Calculated properties

DFT (r2SCAN) predicts that La3Ta4N3 in No. 129 has a unit cell volume (20 atoms) of 372.0 Å³.
DFT (r2SCAN) gives AuIn5 in Cmmm a volume of the unit cell of 291.6 Å³, a number of atoms in the cell of 12 and a volume per atom of 24.30 Å³.
DFT (r2SCAN) gives WCo6Si in No. 187 a volume of the unit cell (8 atoms) of 88.24 Å³ and a volume per atom of 11.03 Å³.
DFT-LDA gives YScO3 in No. 155 a unit cell volume (hexagonal axes, Z = 6) of 376.1 Å³.
r²SCAN+rVV10 predicts that InS in No. 160 has a unit cell volume (hexagonal axes, Z = 6) of 315.8 Å³.
r²SCAN+U gives BaLa3Cr3TiO12 in No. 13 a unit cell volume of 479.6 Å³ and a number of atoms in the cell of 40.
PBE+SOC gives PbZnSe2 in R-3m a cell volume (hexagonal axes) of 296.7 Å³, a number of atoms in the cell of 12 and a volume per atom of 24.73 Å³.
DFT (PBEsol) predicts that Fe2CoMn3 in No. 10 (remark: not the ground state; doubtful) has a cell volume of 60.36 Å³ and a number of atoms in the cell of 6.
MACE-MPA-0 (machine-learned potential) gives CoAgSn4 in No. 123 a cell volume of 138.6 Å³, a number of formula units Z of 1 and a volume per atom of 23.10 Å³.
r²SCAN+U+rVV10 predicts that YBiCoO6 in No. 60 has a conventional cell volume of 442.4 Å³ and a number of formula units Z of 4.
DFT (r2SCAN) predicts that Mg4ZnSe5 in No. 160 has a conventional cell volume (hexagonal axes, 30 atoms) of 764.4 Å³.
hybrid DFT (HSE06) predicts that Ni2CoCuSn4 in No. 164 has a conventional cell volume of 138.0 Å³ and a number of atoms in the cell of 8.
r²SCAN+rVV10 predicts that ZrSiTe in No. 129 has a unit-cell volume of 134.5 Å³ and a number of atoms in the cell of 6.
PET-OMat-S (machine-learned potential) gives pyrite-type CdSe2 a volume of the unit cell (12 atoms) of 309.5 Å³.
DFT (r2SCAN) predicts that Y3Au4Ga2 in No. 12 has a unit cell volume (Z = 2) of 377.1 Å³.
hybrid DFT (HSE06) predicts that Zn4BeS5 in No. 82 has a unit cell volume (Z = 2) of 373.4 Å³.